{"formula": "ScRhSi₃", "sg": "No. 65", "xc": "r²SCAN", "interband part of Im ε(ω) at a photon energy of 3 eV": 15, "interband part of Im ε(ω) at a photon energy of 5 eV": 11}
{"formula": "ZrSnSe₃S", "sg": "No. 31", "xc": "r²SCAN+rVV10", "N(E_F) with SOC [per eV per atom]": 0.13}
{"formula": "GeSiO4", "sg": "P3121", "xc": "r²SCAN", "remark": "signs depend on the cell's orientation", "r11 (electronic contribution) [pm/V]": -0.54, "r41 (electronic contribution) [pm/V]": 0.00}
{"formula": "chromium (Cr)", "sg": "No. 229", "case": "neutral Cr self-interstitial, calculated in a cell of 32 atoms", "xc": "r²SCAN", "displacement d_max of the most displaced host atom [Å]": 0.970}